First-principles data

Formula & Symmetry & Theory & Result \\
\hline
lanthanum aluminium oxide (LaAlO$_3$) & Imma & DFT (r2SCAN) & volume of the unit cell 218.1 Å³; number of atoms in the cell 20 \\
SnBaLi$_2$O$_4$ & I-42m & hybrid DFT (HSE06) & unit-cell volume 223.8 Å³; number of atoms in the cell 16; volume per atom 13.99 Å³ \\
Cs4Y3NpTe8 & R-3m & r2SCAN+rVV10 & volume of the conventional unit cell (hexagonal axes, 48 atoms) 1894 Å³; volume per atom 39.45 Å³ \\
InAg$_6$Mg$_5$ & Immm & DFT (PBEsol) & unit-cell volume 429.1 Å³; number of atoms in the cell 24; volume per atom 17.88 Å³ \\
TaNbCuNi & P4mm & PET-OMat-S (machine-learned potential) & volume of the unit cell (Z = 1) 59.79 Å³; volume per atom 14.95 Å³ \\
TiZrN$_2$ & R-3m & DFT (PBEsol) & unit cell volume (hexagonal axes) 253.6 Å³; number of formula units Z 6 \\
Y6Ag3AuIn2 & I4mm & SevenNet-0 (machine-learned potential) & cell volume (Z = 2) 602.1 Å³ \\
CoPtB2 & C2/m & DFT (r2SCAN) & volume of the conventional unit cell (Z = 4) 149.1 Å³ \\
Sr2PI & R-3m & PET-OMat-S (machine-learned potential) & unit cell volume (hexagonal axes, Z = 3) 422.6 Å³; volume per atom 35.21 Å³ \\
BiSb$_3$Te$_6$ & Pm & PBE+D3(BJ) & volume of the unit cell 325.6 Å³; number of atoms in the cell 10 \\
PdNi$_2$Co$_{15}$ & P-62m & DFT (r2SCAN) & unit cell volume (18 atoms) 196.2 Å³ \\
Cs3RbCu2P2 & Pm & DFT (r2SCAN) & unit cell volume 257.4 Å³; number of formula units Z 1 \\